ordered AlSb0.25As0.75 (P-43m), (210) surface, outermost layer Al, subsurface SbAs, from the bulk band edges by r2SCAN+rVV10 → surface electron affinity (EA) 4.09 eV
zinc blende ZnS (F-43m), (100) surface, outermost layer half a layer of Zn, subsurface S, from the bulk band edges by hybrid DFT (HSE06) → surface electron affinity (EA) 2.85 eV; vs expt.: ZnS (cubic, F-43m): surface electron affinity = 3.9 eV (298 K)
MnAlSi (I4mm), (101) surface, ending in half a plane of Si over Mn, from the bulk band edges by DFT (r2SCAN) → surface electron affinity (EA) 3.93 eV
CdSnAsP (I2_12_12_1), (011) surface, outermost layer half a layer of As, subsurface Cd, from the bulk band edges by r2SCAN+rVV10 → surface electron affinity (EA) 4.29 eV
AlSe, free-standing 2D crystal, -1% biaxial strain in its plane by DFT (r2SCAN) → electron affinity (EA) 3.75 eV
NbSe2I2 (C2/m), free-standing 2D crystal, 1 layer by TASK → surface electron affinity (EA) 3.70 eV
CsScCdBr6 (P312), (11-20) surface, 7.0 Å film by DFT (PBEsol) → surface electron affinity (EA) 3.85 eV
Bi2S2Se (R-3m), sheet, 2 layers by HSE06+D3 → surface electron affinity (EA) 5.14 eV
spinel Sn3N4, (100) surface, outermost layer half a layer of Sn, subsurface 2 N, from the bulk band edges by DFT (r2SCAN) → surface electron affinity (EA) 4.74 eV
RbMgIrCl6 (P312), (11-20) surface, 9.4 Å film by TASK → surface electron affinity (EA) 4.84 eV
Cu2HgSiTe3Se (Cm), (110) surface, outermost layer half a layer of Hg, subsurface Te, Cu and Se, from the bulk band edges by r2SCAN+rVV10 → surface electron affinity (EA) 4.31 eV
keatite SiO2, (100) surface, outermost layer O, subsurface Si and O, from the bulk band edges by DFT (r2SCAN) → surface electron affinity (EA) 2.38 eV; vs expt.: SiO2 (amorphous): surface electron affinity = 0.9 eV (298 K)